We ran r2SCAN+rVV10 on KPbCuCl₆ (potassium lead copper chloride) (C2, monoclinic) and found that its distance to the next valence band of its spin is 0.46 eV.

When Sr₂YCoO₆ (strontium yttrium cobalt oxide) (I4/mmm, tetragonal) is calculated with r2SCAN+U, the distance to the next valence band of its spin is 0.05 eV.

We ran r2SCAN+U on NaUCl₅ (sodium uranium chloride) (C2/c, monoclinic) and found that its distance to the next valence band of its spin is 0.00 eV.

We ran r2SCAN+rVV10 on NaAg₂AuCl₈ (sodium silver gold chloride) (P2/m, monoclinic) and found that its distance to the next valence band of its spin is 0.00 eV.